Simulation summary

When triclinic C₃H₉Li₂NO₇S (space group #2) is calculated with r2SCAN+rVV10, the n(H 1s) per atom summed over filled states is 0.5, the centre of gravity of the occupied H 1s states with respect to the top of the valence band is -5.50 eV, the n(S 3p) per atom summed over filled states is 1.2 and the centre of gravity of the occupied S 3p states with respect to the top of the valence band is -5.75 eV.
When Mg4VO5 (space group I4/m) is calculated with Boltzmann equation in r2SCAN+U (remark: without scattering by spins), the κ_lat along the lowest-conductivity axis (T = 300 K, BTE, r²SCAN+U) is 33.13 W/mK and the isotropically averaged lattice contribution to the thermal conductivity at room temperature (DFT+U, r2SCAN functional) is 33.58 W/mK.
We ran r2SCAN+rVV10 on Fm-3m HfN(100) on I-42m Cu2CdSnTe4(001) and found that its minimum interfacial distance is 2.19 angstrom and its potential step due to the interface dipole is -2.45 eV.
When tetragonal ordered Cs₀.₈K₀.₂Br (space group #139) is calculated with HSE06, the calculated lowest direct bandgap is 5.46 eV, the calculated energy gap including spin-orbit interaction is 5.29 eV and the calculated direct band gap with SOC is 5.29 eV.